Computed values

crystal; space group; functional; bulk modulus K [GPa]
orthorhombic Er2Pd3Ga5; Cmc2_1; DFT (r2SCAN); 112
orthorhombic LaYCo2O6; Pmc2_1; r2SCAN+U; 204
Y2NiPt4Al3; P-4m2; DFT (r2SCAN); 145
orthorhombic Sr(VO)2(AsO4)2; P2_12_12_1; r2SCAN+U; 87